Computed values

| Formula | Space group | Theory | Adsorption energy of F by r2SCAN [eV] |
|---|---|---|---|
| Co7 Fe3(0 1 0) surface | #12 | r²SCAN | -1.157 |